rhombohedral Np2Ir3Zn [R-3m, rhombohedral]
functional: r2SCAN
N_6d(EF) of Np in states/(eV·Np atom): 0.37
N_5f(EF) of Np in states/(eV·Np atom): 0.86
N_5d(EF) of Ir in states/(eV·Ir atom): 0.54
N_3d(EF) of Zn in states/(eV·Zn atom): 0.018

tetragonal Ag3BiO3 [I4_1, tetragonal], native Ag interstitial
functional: HSE06
remark: further charges may be stable
(-/+) charge transition level above the VBM: 2.10 eV
(-/+) charge transition level below the CBM: 0.52 eV

tetragonal Zn2VS4 [I-4, tetragonal]
functional: PBEsol
reflectivity at 589 nm: 28.42 %
refractive index at 589 nm: 3.235
extinction coefficient k at 589 nm: 0.376
refractive index at 193 nm: 2.274
extinction coefficient k at 193 nm: 1.198

InP, Zr-on-In substitution, in the growth that favours it most
functional: r2SCAN+rVV10 with HSE06 band edges
remark: further charges may be stable
energy of formation for net charge +1 with the electron chemical potential at the VBM: 1.06 eV
energy of formation for net charge 0 with the electron chemical potential at the VBM: 2.42 eV
energy of formation for net charge -1 with the electron chemical potential at the VBM: 4.35 eV

TiTa2C3 [Immm]
functional: r2SCAN
bare plasma frequency ωpl: 6.79 eV
Fermi velocity vF (rms): 8.10 ×10⁵ m/s
ρλ: 8.96 ×10⁻¹⁶ Ω m²
lowest free-carrier plasma energy: 6.41 eV
largest principal plasma frequency: 7.00 eV
ρλ product along the best axis: 8.47 ×10⁻¹⁶ Ω m²

monoclinic NH4NaLi2(SO4)2 [C2, monoclinic]
functional: r2SCAN
elastic tensor component C46: -1.8 GPa

monoclinic Ba2AuP2 [C2/m, monoclinic]
functional: HSE06
calculated Eg (direct): 0.20 eV
calculated energy gap including spin-orbit interaction: 0.32 eV
calculated Eg^dir (with SOC): 0.37 eV

orthorhombic Mg5Y [Cmmm, orthorhombic], +1.2% shear strain between [001] and [100]
functional: HSE12s
calculated Eg: 0.00 eV

monoclinic CuMnGaSe3 [Cm, monoclinic]
functional: r2SCAN
hole effective mass along b: 0.35 m_e
mh at 2° to [001]: 2.6 m_e
effective hole mass along a direction tilted 2° from the normal to the b–c plane: 36 m_e

orthorhombic Y4AgTe3 [Cmmm, orthorhombic]
functional: r2SCAN+rVV10
bare plasma frequency ωpl: 2.84 eV
Fermi velocity vF (rms): 3.54 ×10⁵ m/s
ρλ: 24.8 ×10⁻¹⁶ Ω m²
lowest free-carrier plasma energy: 2.57 eV
largest principal plasma frequency: 3.07 eV
ρλ product along the best axis: 22.2 ×10⁻¹⁶ Ω m²

Fm-3m Au(100) on P63/mmc CuScO2(11-20), fit 2
functional: r2SCAN+rVV10 with HSE06 band edges
remark: this method failed a lab check: a barrier's change between two metals on one substrate
electron barrier height: 2.71 eV
hole barrier height: 0.947 eV

rhombohedral Rb2Sr(SeO4)2 [R-3m, rhombohedral]
functional: r2SCAN
me* in the ab plane: 0.51 m_e
me* along c: 0.60 m_e

KNaMnH9 [Pnma]
functional: HSE06
calculated Eg (direct): 5.68 eV
calculated energy gap including spin-orbit interaction: 5.53 eV

cubic CoSi (100)/rutile RuO2 (110)
functional: r2SCAN+rVV10
ideal work of separation (W_sep): 2.56 J/m^2
shortest distance across the interface: 1.72 Å
work function of CoSi minus that of RuO2: -0.88 eV

cubic InCl [Fm-3m, cubic]
functional: Meep, on r2SCAN with the gap of HSE06
polarization extinction ratio (PER) of the wire grid at 193 nm: 14.9 dB
pass-axis transmittance of the wire grid at 193 nm: 26 %

Mg2ScAu2Ga2 [R-3m]
functional: PET-OMat-S (machine-learned potential)
bulk modulus B: 78 GPa

orthorhombic LaInHgS3 [Cmcm, orthorhombic], +0.5% uniaxial strain along [100]
functional: HSE06
calculated smallest direct gap: 1.553 eV

tetragonal Ni12Cu2Al13Ge2(213) surface [P4/m, tetragonal], no spin
functional: r2SCAN
surface energy σ: 1.49 J/m^2

tetragonal MgTiNi2Bi2 [I-42d, tetragonal]
functional: r2SCAN
remark: signs depend on the cell's orientation
piezoelectric modulus e14: -0.29 C/m2
piezoelectric modulus e36: -0.26 C/m2

orthorhombic YAgInSn [Pmmm, orthorhombic]
functional: r2SCAN
bulk modulus B: 70 GPa

monoclinic Cu2HfTe3(40-1) surface [C2/m, monoclinic], terminated by Te over Cu, from the bulk band edges
functional: r2SCAN
surface electron affinity χ: 4.35 eV

P4/mmm TiAl(110) on Fm-3m Co2FeGa(100)
functional: r2SCAN+rVV10
ideal work of separation (W_sep): 5.85 J/m^2
shortest distance across the interface: 2.45 Å
work function of TiAl minus that of Co2FeGa: -0.07 eV

tetragonal MgTa3Ru4 [I4/mmm, tetragonal]
functional: r2SCAN
bulk modulus B: 242 GPa

orthorhombic Y2NiSi [Amm2, orthorhombic], on the lattice of Y2IrSi
functional: HSE06
remark: without LO-TO splitting
highest Γ-point phonon frequency: 293 cm⁻¹